Computed values

[HSE06 hybrid DFT] amorphous Y2O3, interstitial C (remark: this method missed its lab check; a learned potential made the glass): standard deviation of the site distribution of vertical levels for the +3 to +4 transition, referenced to the valence band top = 0.63 eV, standard deviation of the site distribution of vertical levels for the +3 to +2 transition, referenced to the valence band top = 0.92 eV, standard deviation of the site distribution of vertical levels for the +2 to +1 transition, referenced to the valence band top = 0.29 eV, standard deviation of the site distribution of vertical levels for the +1 to +2 transition, referenced to the valence band top = 0.46 eV, standard deviation of the site distribution of vertical levels for the 0 to +1 transition, referenced to the valence band top = 0.32 eV, standard deviation of the site distribution of vertical levels for the 0 to -1 transition, referenced to the valence band top = 0.33 eV
[HSE06 hybrid DFT] glassy Si₃N₄, Rh-for-Si substitution (remark: this method missed its lab check in oxides; a learned potential made the glass): standard deviation of the site distribution of vertical levels for the +1 to 0 transition, referenced to the valence band top = 0.42 eV, standard deviation of the site distribution of vertical levels for the 0 to +1 transition, referenced to the valence band top = 0.28 eV, standard deviation of the site distribution of vertical levels for the 0 to -1 transition, referenced to the valence band top = 0.47 eV, standard deviation of the site distribution of vertical levels for the -1 to 0 transition, referenced to the valence band top = 0.36 eV, standard deviation of the site distribution of vertical levels for the -1 to -2 transition, referenced to the valence band top = 0.39 eV, standard deviation of the site distribution of vertical levels for the -2 to -1 transition, referenced to the valence band top = 0.71 eV